First-principles data

- tetragonal intermetallic TiPt8 (I4/mmm, tetragonal): r2SCAN conventional cell volume 272.7 Å³, number of atoms in the cell 18
- MoFe4 (I4/m): PBEsol unit cell volume (10 atoms) 118.0 Å³, volume per atom 11.80 Å³
- InGa3AlP5 (R3m): PET-MAD-S 1.6 (machine-learned potential) unit-cell volume (hexagonal axes) 640.9 Å³, number of atoms in the cell 30
- triclinic Ag2CaSiS3Se (P1, triclinic): PBEsol unit cell volume (8 atoms) 169.3 Å³, volume per atom 21.17 Å³